HSE06 + SOC predicts that LaCuTeS (P21/c) has a undoped Seebeck coefficient with scattering by density of states (600 K) of 4 μV/K and a undoped Seebeck coefficient with scattering by density of states (900 K) of -68 μV/K. r2SCAN + SOC gives orthorhombic RuB2 (remark: The undoped crystal's own electrons and holes change the coefficient by 10 μV/K or more up to 10²¹ per cm³ at 300 K, up to 10²¹ at 600 K and up to 10²¹ at 900 K, and the second set's often at heavier doping and lower temperature too. Those values, of which some even have their sign reversed, hang on the overlap, and on giving electrons and holes the same relaxation time. r2SCAN can close a real gap. HSE06 gives these bands no gap) a undoped Seebeck coefficient with scattering by density of states (300 K) of 10 μV/K, a undoped Seebeck coefficient with scattering by density of states (600 K) of 17 μV/K and a undoped Seebeck coefficient with scattering by density of states (900 K) of 20 μV/K.